Crystal & Symmetry & Case & Functional & Result & experimental value \\
\hline
ordered Sc₀.₂₅Ga₀.₅Al₀.₂₅N & Cmmm & - & MACE-MPA-0 (machine-learned potential) & wavenumber of the lowest-lying optical phonon at the Brillouin zone centre (negative if imaginary) 93.46 1/cm & - \\
CuPtIrRu & P3m1 & - & PET-MAD-S 1.6 (machine-learned potential) & wavenumber of the lowest-lying optical phonon at the Brillouin zone centre (negative if imaginary) 57.30 1/cm & - \\
Cd₂MgS₃ & I4̄m2 & - & DFT-PBEsol & wavenumber of the lowest-lying optical phonon at the Brillouin zone centre (negative if imaginary) 50.95 1/cm; average lattice thermal conductivity at 300 K 9.143 W/m·K; κ_lat ⊥ c at 300 K 10.11 W/m·K; average lattice thermal conductivity of the isotopically pure crystal at 300 K 9.399 W/m·K & - \\
Mo₂Ta & P3̄m1 & - & DFT (r2SCAN) & wavenumber of the lowest-lying optical phonon at the Brillouin zone centre (negative if imaginary) 166.2 1/cm; ab-plane electron-phonon resistivity at 300 K 4.968 μΩ·cm; phonon-limited electrical resistivity ρc at 300 K 4.534 μΩ·cm; electron-phonon coupling constant λ 0.245; mean free path of electrons at 300 K 17.90 nm & - \\
Nb₂TaZrN₄ & P6̄m2 & - & PET-OMAD-S (machine-learned potential) & wavenumber of the lowest-lying optical phonon at the Brillouin zone centre (negative if imaginary) 104.7 1/cm & - \\
zincblende AlP & - & shear strain of +0.75% between the [001] and [110] directions & DFT-PBEsol & wavenumber of the lowest-lying optical phonon at the Brillouin zone centre (negative if imaginary) 434.2 1/cm; average lattice thermal conductivity at 300 K 86.22 W/m·K; average lattice thermal conductivity of the isotopically pure crystal at 300 K 86.22 W/m·K & unstrained AlP (zincblende, F-43m): thermal conductivity = 0.9 W/(cm K) \\
beta-Sn & - & 1.5 GPa & DFT (r2SCAN) & wavenumber of the lowest-lying optical phonon at the Brillouin zone centre (negative if imaginary) 49.38 1/cm & - \\
TaWCSi & P3m1 & - & DFT (r2SCAN) & wavenumber of the lowest-lying optical phonon at the Brillouin zone centre (negative if imaginary) 134.0 1/cm & - \\
elpasolite YLiCs₂Cl₆ & - & - & PET-OMAD-S+D3(BJ) (machine-learned potential) & wavenumber of the lowest-lying optical phonon at the Brillouin zone centre (negative if imaginary) 46.86 1/cm & - \\
AlB2-type ScB₂ & - & - & DFT-PBE & wavenumber of the lowest-lying optical phonon at the Brillouin zone centre (negative if imaginary) 413.9 1/cm & - \\
MgCN₂ & R3̄m & - & PET-OMAD-S (machine-learned potential) & wavenumber of the lowest-lying optical phonon at the Brillouin zone centre (negative if imaginary) 241.2 1/cm & - \\
Mo₂Nb & P3̄m1 & - & DFT (r2SCAN) & wavenumber of the lowest-lying optical phonon at the Brillouin zone centre (negative if imaginary) 203.7 1/cm & - \\